DFT results

Fr₂BaCl₄ [#139]
functional: BLYP+SOC
lowest ω_opt(Γ) (< 0 if imaginary): -28.05 cm^-1